Calculated properties

DFT (r2SCAN) gives Cu2HgGeSe3S (Cm) a computed SOC-corrected band gap of 0.00 eV. DFT (r2SCAN) gives Mg2Ir2P (P4/mbm, No. 127) a computed SOC-corrected band gap of 0.00 eV. hybrid DFT (HSE06) predicts that Pd8Au2S (P-1, No. 2) has a computed SOC-corrected band gap of 0.00 eV. hybrid DFT (HSE06) predicts that Sr3Al2Sn3 (Cmcm) has a computed SOC-corrected band gap of 0.00 eV. hybrid DFT (HSE06) gives a random alloy of Mo(S0.6365Te0.3635)2 (R3m, No. 160) a computed SOC-corrected band gap of 1.47 eV, a computed minimum direct band gap of 1.78 eV and a computed bowing parameter b of the energy gap of -0.44 eV. DFT (r2SCAN) predicts that Na4TlIn3O8 (R-3m, No. 166) has a computed SOC-corrected band gap of 1.93 eV. DFT (r2SCAN) gives MgHf6Zr (Amm2, No. 38) a computed SOC-corrected band gap of 0.00 eV. r²SCAN+U+rVV10 predicts that Cs3Mn2I8 (R-3m, No. 166) has a computed SOC-corrected band gap of 0.00 eV. hybrid DFT (HSE06) gives Hf2AuSb3 (P-4m2, No. 115) a computed SOC-corrected band gap of 0.00 eV. hybrid DFT (HSE06) predicts that a random alloy of La3Nb0.2Sb0.8O7 (Cmcm, No. 63) has a computed SOC-corrected band gap of 4.79 eV, a computed minimum direct band gap of 5.07 eV and a computed bowing parameter b of the energy gap of -1.43 eV. DFT (r2SCAN) predicts that YPdPt2Si2 (P-3m1) has a computed SOC-corrected band gap of 0.00 eV. DFT (r2SCAN) predicts that NiIr3O6 (P2/m) has a computed SOC-corrected band gap of 0.00 eV. DFT (r2SCAN) gives Li4CrPu3S8 (R-3m, No. 166) a computed SOC-corrected band gap of 0.22 eV. hybrid DFT (HSE06) predicts that Sr2Au2BiSb (P-6m2, No. 187) has a computed SOC-corrected band gap of 0.00 eV. hybrid DFT (HSE06) predicts that a random alloy of Sc0.492Y0.508N (Fm-3m, No. 225) has a computed SOC-corrected band gap of 1.03 eV, a computed minimum of E_c(k) − E_v(k) over the k-points evaluated of 1.71 eV and a computed bowing parameter b of the energy gap of -0.15 eV. DFT (r2SCAN) predicts that Ni6PdPt12 (R-3) has a computed SOC-corrected band gap of 0.00 eV. DFT (r2SCAN) predicts that La10Sn3Bi3 (P-62m, No. 189) has a computed SOC-corrected band gap of 0.00 eV. DFT (r2SCAN) predicts that Ta2VRu3 (Pmma) has a computed SOC-corrected band gap of 0.00 eV. hybrid DFT (HSE06) gives Sb8S9 (R-3m, No. 166) a computed SOC-corrected band gap of 0.00 eV. r²SCAN+rVV10 predicts that Rb5PdAuO2 (P4/mmm) has a computed SOC-corrected band gap of 0.00 eV. DFT (r2SCAN) predicts that LaAg2SnSi (I4mm, No. 107) has a computed SOC-corrected band gap of 0.00 eV. DFT (r2SCAN) gives LaPdCuSn2 (P4/nmm, No. 129) a computed SOC-corrected band gap of 0.00 eV. DFT (r2SCAN) gives SrAuAs2 (Cmcm, No. 63) a computed SOC-corrected band gap of 0.00 eV. DFT (r2SCAN) gives Hf2SnB (P63/mmc, No. 194) a computed SOC-corrected band gap of 0.00 eV.